Calculated properties

According to r²SCAN + SOC, NiRuSb₂Ti₂ (I4̄2d, #122) (remark: The undoped crystal's own electrons and holes change the coefficient by 10 μV/K or more up to 10¹⁹ per cm³ at 600 K and up to 10²⁰ at 900 K, and the second set's often at heavier doping and lower temperature too. Those values, of which some even have their sign reversed, hang on the gap, and on giving electrons and holes the same relaxation time. HSE06 gives these bands a gap of 0.75 eV) has a S_undoped(300 K) with DOS scattering of 375 uV/K, a S_undoped(600 K) with DOS scattering of 82 uV/K and a S_undoped(900 K) with DOS scattering of -32 uV/K.